Simulation summary

With r²SCAN with HSE06 band edges, we obtain for Si on Mg's site in bridgmanite (MgSiO3) [Pnma] (remark: further charges may be stable) a zero phonon line (hole capture at charge +1) of 4.88 eV, a relaxation energy (hole capture at charge +1) of 1.81 eV, a mean phonon energy (hole capture at charge +1) of 74 meV, a lower bound on the Huang Rhys factor (hole capture at charge +1) of 24.4, a classical barrier to nonradiative capture (hole capture at charge +1) of 1.31 eV and an emission peak if radiative (hole capture at charge +1) of 3.07 eV.
Calculations on an interstitial H atom in RhF3 (rhodium(III) fluoride) [R-3c, No. 167] with r²SCAN with HSE06 band edges yield a zero phonon line (hole capture at charge 0) of 2.06 eV, a relaxation energy (hole capture at charge 0) of 0.13 eV, an emission peak if radiative (hole capture at charge 0) of 1.93 eV and an emission width at 300 K (hole capture at charge 0) of 0.20 eV.
With r²SCAN with HSE06 band edges, we obtain for Sn on Cd's site in CdSnF6 [R-3] (remark: further charges may be stable) a zero phonon line (hole capture at charge 0) of 3.91 eV, a relaxation energy (hole capture at charge 0) of 1.74 eV, a mean phonon energy (hole capture at charge 0) of 49 meV, a lower bound on the Huang Rhys factor (hole capture at charge 0) of 35.8, a classical barrier to nonradiative capture (hole capture at charge 0) of 0.68 eV and an emission peak if radiative (hole capture at charge 0) of 2.17 eV.
With r²SCAN with HSE06 band edges, we obtain for interstitial La in LaVO4 [P21/c] a zero phonon line (hole capture at charge +2) of 3.38 eV, a relaxation energy (hole capture at charge +2) of 0.82 eV, an emission peak if radiative (hole capture at charge +2) of 2.56 eV and an emission width at 300 K (hole capture at charge +2) of 0.59 eV.
With r²SCAN with HSE06 band edges, we obtain for a Ge vacancy defect in BaGe4O9 (barium tetragermanate) [P321, No. 150] (6g site at (0.15, 0.66, 0.59)) a zero phonon line (electron capture at charge -1) of 2.66 eV, a relaxation energy (electron capture at charge -1) of 2.23 eV, a mean phonon energy (electron capture at charge -1) of 80 meV and a classical barrier to nonradiative capture (electron capture at charge -1) of 0.02 eV.
Calculations on As-site O in ordered GaAs0.25P0.75 [P-43m, No. 215] with r²SCAN with HSE06 band edges (remark: further charges may be stable) yield a zero phonon line (hole capture at charge -1) of 1.26 eV, a relaxation energy (hole capture at charge -1) of 0.77 eV, a mean phonon energy (hole capture at charge -1) of 21 meV, a lower bound on the Huang Rhys factor (hole capture at charge -1) of 36.0, a classical barrier to nonradiative capture (hole capture at charge -1) of 0.08 eV and an emission peak if radiative (hole capture at charge -1) of 0.49 eV.
Calculations on Nb-site Cr in calcium lanthanum niobium oxide Ca2LaNbO6 [Pc, No. 7] with r²SCAN with HSE06 band edges yield a zero phonon line (hole capture at charge -2) of 2.86 eV, a relaxation energy (hole capture at charge -2) of 1.02 eV, a mean phonon energy (hole capture at charge -2) of 67 meV, a lower bound on the Huang Rhys factor (hole capture at charge -2) of 15.1, a classical barrier to nonradiative capture (hole capture at charge -2) of 0.83 eV and an emission peak if radiative (hole capture at charge -2) of 1.84 eV.
With r²SCAN with HSE06 band edges, we obtain for O-site N in β-BaHf(PO4)2 (crystallographic site 6i, (x, y, z) = (0.18, 0.82, 0.33)) (remark: The perfect crystal gains by a distortion that a defect or a carrier set off in another calculation, so it is probably unstable at 0 K, and these numbers are for the undistorted form) a zero phonon line (electron capture at charge 0) of 3.77 eV.